With HSE06+D3(BJ), we obtain for orthorhombic aluminum oxychloride [No. 59] a unit cell volume (6 atoms) of 86.42 Å³.
Calculations on monoclinic Be2S3Zn [No. 9] with r2SCAN+rVV10 yield a unit cell volume of 760.8 Å³ and a number of atoms in the cell of 48.
Calculations on tetragonal B2GaV5 [No. 140] with r2SCAN yield a conventional cell volume (32 atoms) of 365.8 Å³.
With PET-OMAD-S (machine-learned potential), we obtain for tetragonal Cu3Zn [No. 139] a volume of the conventional unit cell (Z = 2) of 94.16 Å³ and a volume per atom of 11.77 Å³.
Calculations on Cs3GaF6 [P-1] with PET-MAD-S 1.6+D3(BJ) (machine-learned potential) yield a unit cell volume of 204.0 Å³, a number of atoms in the cell of 10 and a volume per atom of 20.40 Å³.
With PBEsol, we obtain for tetragonal Hf2Ni [No. 140] a unit cell volume (12 atoms) of 207.1 Å³ and a volume per atom of 17.26 Å³.
Calculations on orthorhombic Cl4Li2Ni [No. 65] with r2SCAN+U yield a unit cell volume of 261.9 Å³ and a number of atoms in the cell of 14.
With PBEsol, we obtain for trigonal Al3Fe2 [No. 164] (remark: not the ground state) a volume of the conventional unit cell (5 atoms) of 70.42 Å³ and a volume per atom of 14.08 Å³.
With r2SCANh, we obtain for monoclinic AlNaS2 [No. 5] a unit cell volume (Z = 2) of 162.1 Å³.
With LDA, we obtain for Ti [Im-3m] a unit-cell volume of 31.60 Å³ and a number of atoms in the cell of 2.
Calculations on monoclinic ordered In0.5Ga0.25Al0.25P0.75As0.25 [No. 8] with PBEsol yield a unit cell volume (16 atoms) of 373.1 Å³ and a volume per atom of 23.32 Å³.
Calculations on MoCo2 [Cmcm] with SevenNet-l3i5 (machine-learned potential) yield a cell volume V of 146.9 Å³, a number of formula units Z of 4 and a volume per atom of 12.24 Å³.
Calculations on tetragonal ordered CdS0.25Se0.5Te0.25 [No. 121] with PET-OMat-S (machine-learned potential) yield a cell volume of 486.1 Å³ and a number of atoms in the cell of 16.
Calculations on tetragonal B4BeCrNb2V5 [No. 124] with r2SCAN yield a volume of the unit cell of 570.4 Å³ and a number of formula units Z of 4.
With rev-vdW-DF2, we obtain for monoclinic ordered W0.5Mo0.5Se0.25S0.25Te1.5 [No. 6] a conventional cell volume (12 atoms) of 288.5 Å³.
With r2SCAN, we obtain for monoclinic C4Nb3Sc2 [No. 12] a volume of the conventional unit cell of 233.0 Å³ and a number of atoms in the cell of 18.
With r2SCAN+rVV10, we obtain for Ca2ScSbN4 [P2/c] a cell volume of 204.0 Å³ and a number of formula units Z of 2.
With mBEEF, we obtain for tetragonal Al3Cu2Ni [No. 123] a volume of the conventional unit cell (6 atoms) of 74.21 Å³.
With HSE06, we obtain for cubic Cs3F6Lu [No. 225] a unit-cell volume (Z = 4) of 978.4 Å³.
Calculations on monoclinic iridium diboride [No. 12] with r2SCAN+rVV10 yield a conventional cell volume of 112.4 Å³ and a number of atoms in the cell of 12.
Calculations on Rb2ZnPo2 [Ibam] with PET-MAD-S 1.6 (machine-learned potential) yield a unit cell volume (Z = 4) of 820.5 Å³.
Calculations on monoclinic B2F10GdH [No. 11] with r2SCAN yield a unit cell volume of 322.0 Å³ and a number of atoms in the cell of 28.
With r2SCAN, we obtain for tetragonal As2CuHo [No. 129] a cell volume V (Z = 2) of 147.9 Å³.
Calculations on rhombohedral LaSTeTl [No. 160] with vdW-DF3-opt2 yield a cell volume (hexagonal axes, Z = 3) of 392.6 Å³ and a volume per atom of 32.72 Å³.
Calculations on hexagonal BaGe3 [No. 194] with PBEsol yield a volume of the conventional unit cell of 200.0 Å³, a number of formula units Z of 2 and a volume per atom of 25.00 Å³.
Calculations on monoclinic NbS11SeTa3 [No. 6] with r2SCAN+D3(BJ) yield a conventional cell volume of 301.9 Å³, a number of formula units Z of 1 and a volume per atom of 18.87 Å³.
Calculations on tetragonal C3VZr2 [No. 139] with MS0 yield a cell volume of 141.4 Å³ and a number of formula units Z of 2.
Calculations on Fe2Au3 [I4/mmm] with EAM (force field) yield a volume of the conventional unit cell of 146.6 Å³ and a number of formula units Z of 2.
With PBEsol, we obtain for monoclinic B3CCr8 [No. 5] a cell volume V of 215.8 Å³ and a number of atoms in the cell of 24.
Calculations on trigonal ordered Cd0.5Hg0.5S0.5Se0.5 [No. 156] with Stillinger-Weber (force field) yield a unit-cell volume (4 atoms) of 105.5 Å³.
With PBE+U, we obtain for Ba4CrTaO8 [Cmmm] a volume of the conventional unit cell of 446.0 Å³ and a number of formula units Z of 2.
With r2SCAN+rVV10, we obtain for monoclinic Br6K5Rb [No. 12] a volume of the unit cell (Z = 2) of 859.9 Å³.